DFT results

AlVTi2 in #225; r²SCAN; volume of the unit cell 255.8 Å³; number of formula units Z 4; volume per atom 15.99 Å³
Hg2Ag5CuPd8 in #12; r2SCAN-L; volume of the unit cell 527.7 Å³; number of atoms in the cell 32